Computed values

Compound; Symmetry; Functional; Result
Tl2InBr3; R-3c; r²SCAN+rVV10; "energy above hull 56 meV/atom; cohesive energy 2.79 eV/atom; density 5.98 g/cm³; formation energy with spin-orbit coupling -0.768 eV/atom"
ScHf₃Ir₄; Pmmm; DFT-r2SCAN; mean interband ε2 from 800 to 2500 nm 22
Ba₃InSe₄Br; I4/mcm; r²SCAN+rVV10; "field gradient Vzz (Br) -0.55 ×10²¹ V/m²; field gradient's asymmetry (Br) 0.00; quadrupole coupling size (Br) 4.12 MHz; highest NQR line (Br) 2.06 MHz"
Eu₂MnH₆; Fm3̄m; DFT-r2SCAN; "electron density of states mass 9.3 m_e; effective density of conduction states at 300 K 7.2e+20 per cm³; distance to the next conduction band of its spin 0.69 eV; hole mass 31 m_e; hole density of states mass 42 m_e; effective density of valence states at 300 K 6.8e+21 per cm³"